| Formula | Symmetry | Functional | Result |
|---|---|---|---|
| triclinic (H₃O)₄AgHfF₁₂ | P-1 | r2SCAN+rVV10 | unit-cell volume (Z = 1) 291.6 Å³; volume per atom 9.720 Å³ |
| tetragonal Sr₁₆Rh₈Ta₇NbO₄₈ | I4/m | r2SCANh | unit-cell volume 1987 Å³; number of formula units Z 2 |
| trigonal Ta₂TiCo₉ intermetallic | P-3m1 | DFT-PBEsol | unit-cell volume 136.4 Å³; number of formula units Z 1; volume per atom 11.37 Å³ |
| monoclinic In₄O₅Te | C2/m | MACE-MPA-0 (machine-learned potential) | unit-cell volume (20 atoms) 363.5 Å³; volume per atom 18.18 Å³ |